Simulation summary

Sc2Rh4ZnGa (P4/mmm, No. 123) | r2SCAN | NN Rh–Ga separation 2.67 Å | NN Sc–Rh separation 2.67 Å | NN Rh–Zn separation 2.69 Å
MgNbVO6 (P42nm) | r2SCAN | NN V–O separation 1.82 Å | NN Nb–O separation 1.93 Å | NN Mg–O separation 2.04 Å
AgInTeSe (I2_12_12_1, No. 24) | r2SCAN+rVV10 | NN In–Se separation 2.62 Å | NN Ag–Se separation 2.66 Å | NN Ag–Te separation 2.77 Å
VGaAl (Cmmm, No. 65) | r2SCAN | NN Ga–Al separation 2.56 Å | distance between nearest vanadium atoms 2.58 Å
BaLaAgSe2S (Cmcm) | r2SCAN+rVV10 | NN Ag–S separation 2.60 Å | NN Ag–Se separation 2.63 Å | NN La–S separation 2.90 Å | NN Ba–S separation 3.17 Å
La10Se19 (P4_2/n, No. 86) | r2SCAN+rVV10 | distance between nearest selenium atoms 2.51 Å | NN La–Se separation 3.03 Å
melilite-type Gd2Be2GeO7 | r2SCAN | NN Be–O separation 1.56 Å | NN Ge–O separation 1.74 Å | NN Gd–O separation 2.29 Å
Sr4SnRuO8 (P4/mmm, No. 123) | r2SCAN | NN Ru–O separation 1.99 Å | NN Sn–O separation 1.99 Å | NN Sr–O separation 2.41 Å
Eu(SO4)Cl (P2_1/c, No. 14) | r2SCAN | NN S–O separation 1.46 Å | NN Eu–O separation 2.31 Å | NN Eu–Cl separation 2.82 Å
Tl2AgPdF6 (I4/m, No. 87) | r2SCAN | NN Pd–F separation 2.04 Å | NN Ag–F separation 2.25 Å | NN Tl–F separation 2.97 Å
Y8GaTe4Se3 (R-3m, No. 166) | r2SCAN+rVV10 | NN Y–Ga separation 2.82 Å | NN Y–Se separation 2.86 Å | NN Y–Te separation 3.10 Å
Y3Fe2Al4 (P-1, No. 2) | r2SCAN | NN Fe–Al separation 2.66 Å | NN Y–Fe separation 3.11 Å | NN Y–Al separation 3.12 Å